## Zr2CP (P63/mmc)
r2SCAN results
resistivity times mean free path along worst axis: 61.7 ×10⁻¹⁶ Ω m²

## CdAg6Mg5 (Immm)
r2SCAN results
density of states within about 0.4 eV of the Fermi level: 0.260 states/eV per atom
shear modulus (Hill average): 33.88 GPa
Young's modulus (Hill average): 88.10 GPa
Poisson's ratio (Hill average): 0.300
longitudinal speed of sound in a polycrystal: 4.198 km/s
transverse speed of sound in a polycrystal: 2.243 km/s

## OsNa3Cl8 (C222)
r2SCAN+rVV10 shifted to the HSE06 gap results
refractive index at 589 nm (along a): 2.04
refractive index at 589 nm (along b): 2.20
refractive index at 589 nm (along c): 1.36

## KTaBr6 (F-43m)
r2SCAN+rVV10 results
electron density of states mass: 6.3 m_e
effective density of conduction states at 300 K: 3.9e+20 per cm³
distance to the next conduction band: 0.00 eV
hole mass: 1.5 m_e
hole density of states mass: 6.6 m_e
effective density of valence states at 300 K: 4.2e+20 per cm³

## NaBiSnS3 (P21/m)
r2SCAN+rVV10 results
energy of formation: -0.7 eV/atom

## calcite LuBO3, calculated at 300 K
r2SCAN results
lattice thermal conductivity within one 100 nm grain (a): 5.4 W/(m K)
lattice thermal conductivity within one 100 nm grain (b): 5.4 W/(m K)
lattice thermal conductivity within one 100 nm grain (c): 4.9 W/(m K)

## Cu5Se4O12Cl2 (P21/c)
r2SCAN results
electron mass (at 4° from [10−1]): 19 m_e
electron mass (at 25° from [101]): 38 m_e

## Ti3Zn2O8 (P4332), Zn on the Ti site, Δμ at the growth limit of lowest defect ΔHf
r2SCAN with HSE06 band edges results
formation energy with Fermi level at valence band top (charge -1): 4.63 eV
formation energy with Fermi level at valence band top (charge -2): 6.26 eV